DFT results

Cu2B2S3Se in C2
functional: DFT-PBEsol
volume of the unit cell: 230.4 Å³
number of formula units Z: 2

CsHgSb in P63/mmc
functional: revPBE
volume of the unit cell (6 atoms): 267.1 Å³

α-Sn
functional: DFT-PBEsol
volume of the unit cell: 278.1 Å³
number of atoms in the cell: 8

LaCuZn2 in No. 160
functional: DFT-PBEsol
volume of the unit cell (hexagonal axes): 234.0 Å³
number of atoms in the cell: 12

ordered Mg1.5Cd0.5OS in No. 5
functional: DFT (LDA)
volume of the unit cell: 268.5 Å³
number of atoms in the cell: 16

ErIrSn in No. 189
functional: DFT-r2SCAN
volume of the unit cell (9 atoms): 185.3 Å³

Sc2ZnN in No. 194
functional: DFT-r2SCAN
volume of the unit cell (Z = 2): 126.6 Å³
volume per atom: 15.83 Å³

Al2GaP3 in No. 156
functional: DFT-PBEsol
volume of the unit cell (6 atoms): 123.9 Å³

Zr2AuAg in No. 123
functional: PET-OMat-S (machine-learned potential)
volume of the unit cell: 79.12 Å³
number of formula units Z: 1

ordered LiSrGa0.75Al0.25N2 in No. 6
functional: DFT-r2SCAN
volume of the unit cell: 771.6 Å³
number of atoms in the cell: 60
volume per atom: 12.86 Å³

Sc3Cu2Zn in P4/mmm
functional: MACE-MPA-0 (machine-learned potential)
volume of the unit cell: 106.5 Å³
number of atoms in the cell: 6
volume per atom: 17.75 Å³

delafossite CuScO2 in R-3m
functional: DFT-HSE06
volume of the unit cell (hexagonal axes): 153.4 Å³
number of formula units Z: 3
volume per atom: 12.78 Å³

Ir4CuIn4 in Imm2
functional: DFT-r2SCAN
volume of the unit cell (Z = 2): 332.5 Å³
volume per atom: 18.47 Å³

Tl3CdSb in P21/m
functional: DFT-HSE06
volume of the unit cell: 289.0 Å³
number of atoms in the cell: 10

zinc-blende InP in F-43m
functional: r2SCAN+rVV10
volume of the unit cell (Z = 4): 203.9 Å³

Ta3TiRh2 in No. 99
functional: DFT-HSE06
volume of the unit cell: 97.63 Å³
number of atoms in the cell: 6

YSc4Hf in No. 38
functional: DFT-PBEsol
volume of the unit cell: 290.9 Å³
number of formula units Z: 2

BaAg2SiS4 in No. 23
functional: DFT-r2SCAN
volume of the unit cell: 370.9 Å³
number of atoms in the cell: 16

NbWMo4 in No. 2
functional: PET-OMAD-S (machine-learned potential)
volume of the unit cell: 94.28 Å³
number of formula units Z: 1

ordered Mg1.25Cd0.75HfO4 in No. 6
functional: r2SCAN+rVV10
volume of the unit cell: 313.6 Å³
number of atoms in the cell: 28

Co2Pd2N in No. 123
functional: DFT-PBE
volume of the unit cell (5 atoms): 60.31 Å³
volume per atom: 12.06 Å³

Ge3SeTe2 in P3m1
functional: DFT-HSE06
volume of the unit cell: 156.6 Å³
number of formula units Z: 1

Ca15Ge9O32 in No. 1
functional: DFT-r2SCAN
volume of the unit cell (56 atoms): 810.9 Å³

Mg2ZnCu2O5 in Imm2
functional: DFT-r2SCAN
volume of the unit cell (Z = 2): 232.3 Å³

BiScO3 in No. 160
functional: MACE-MPA-0 (machine-learned potential)
volume of the unit cell (hexagonal axes): 228.9 Å³
number of atoms in the cell: 15

Zr4CN3 in No. 221
functional: AM05
volume of the unit cell: 96.48 Å³
number of atoms in the cell: 8

orthorhombic Mo2C
functional: r2SCAN+rVV10
volume of the unit cell: 148.1 Å³
number of atoms in the cell: 12

TiGe2 in No. 139
functional: OFR2
volume of the unit cell: 95.46 Å³
number of atoms in the cell: 6

DyCrO3 in No. 62
functional: r2SCAN+U
volume of the unit cell: 218.2 Å³
number of atoms in the cell: 20

LiCe2CuO2Se2 in No. 115
functional: DFT-r2SCAN
volume of the unit cell: 143.7 Å³
number of atoms in the cell: 8

PtSeO4 in No. 63
functional: DFT (LDA)
volume of the unit cell (24 atoms): 269.1 Å³

BiSi2O4 in No. 2
functional: DFT-r2SCAN
volume of the unit cell: 1040 Å³
number of formula units Z: 8